First-principles data

Q: What does r2SCAN+rVV10 give for GdCBr in C2/m?
A: The convex hull distance ΔE_hull is 0.0 meV per atom, the E_coh per atom is 5.76 eV/atom, the electronic density of states at the Fermi level N(E_F) is 0.28 per eV per atom, the bare Sommerfeld coefficient is 1.98 mJ/(mol K²) and the density ρ is 6.23 g/cc.

Q: What does r²SCAN give for Ag₃In₃Zr₂ in #47?
A: The convex hull distance ΔE_hull is 70 meV per atom, the E_coh per atom is 3.60 eV/atom, the electronic density of states at the Fermi level N(E_F) is 0.58 per eV per atom, the bare Sommerfeld coefficient is 10.96 mJ/(mol K²) and the density ρ is 8.65 g/cc.

Q: What does r²SCAN give for AgMg₃Pd in #63?
A: The convex hull distance ΔE_hull is 19 meV per atom, the E_coh per atom is 2.80 eV/atom, the electronic density of states at the Fermi level N(E_F) is 0.31 per eV per atom, the bare Sommerfeld coefficient is 3.70 mJ/(mol K²) and the density ρ is 5.34 g/cc.

Q: What does r2SCAN+rVV10 give for Bi₄InLa₂ in #115?
A: The convex hull distance ΔE_hull is 14 meV per atom, the E_coh per atom is 3.79 eV/atom, the electronic density of states at the Fermi level N(E_F) is 0.26 per eV per atom, the bare Sommerfeld coefficient is 4.27 mJ/(mol K²), the density ρ is 8.91 g/cc and the E_form (SOC) is -0.736 eV/atom.

Q: What does r²SCAN give for NiCu2Zn2 in Cmmm?
A: The convex hull distance ΔE_hull is 93 meV per atom, the E_coh per atom is 3.14 eV/atom, the electronic density of states at the Fermi level N(E_F) is 0.26 per eV per atom, the bare Sommerfeld coefficient is 3.05 mJ/(mol K²) and the density ρ is 8.61 g/cc.

Q: What does r²SCAN give for CsF₈Np₂ in #12?
A: The convex hull distance ΔE_hull is 0.0 meV per atom, the E_coh per atom is 5.44 eV/atom, the electronic density of states at the Fermi level N(E_F) is 0.80 per eV per atom, the bare Sommerfeld coefficient is 20.7 mJ/(mol K²), the density ρ is 6.91 g/cc and the E_form (SOC) is -3.921 eV/atom.

Q: What does r²SCAN give for Zn3Ga6Sn in Cmc21?
A: The convex hull distance ΔE_hull is 112 meV per atom, the E_coh per atom is 2.36 eV/atom, the electronic density of states at the Fermi level N(E_F) is 0.33 per eV per atom, the bare Sommerfeld coefficient is 7.7 mJ/(mol K²), the density ρ is 6.50 g/cc and the E_form (SOC) is 0.113 eV/atom.

Q: What does r²SCAN give for Ca2Cu3Si in P63/mmc?
A: The convex hull distance ΔE_hull is 41 meV per atom, the E_coh per atom is 3.68 eV/atom, the electronic density of states at the Fermi level N(E_F) is 0.42 per eV per atom, the bare Sommerfeld coefficient is 5.94 mJ/(mol K²) and the density ρ is 4.87 g/cc.